BaZrP2O8 in P-3m1 by r2SCAN meta-GGA => unit cell volume (12 atoms) 181.8 Å³, volume per atom 15.15 Å³
Hf₄N₅H₂ in No. 164 by DFT (PBEsol) => unit cell volume (Z = 1) 115.5 Å³
CsBi₃Se₅ in No. 62 by optB88-vdW => unit cell volume (36 atoms) 1191 Å³
Sc₃Au₂Cu in No. 123 by mBEEF => unit cell volume 111.5 Å³, number of formula units Z 1
SnPtS₄ in No. 10 by PET-OMat-S+D3(BJ) (machine-learned potential) => unit cell volume 119.0 Å³, number of formula units Z 1
iron(III) tantalate in No. 22 by DFT (PBEsol) => unit cell volume 292.8 Å³, number of atoms in the cell 24
Cd₃In in No. 221 by PET-OMAD-S (machine-learned potential) => unit cell volume (Z = 1) 88.10 Å³, volume per atom 22.02 Å³
K₅AuBr₄ in No. 12 by DFT (PBEsol) => unit cell volume 707.9 Å³, number of formula units Z 2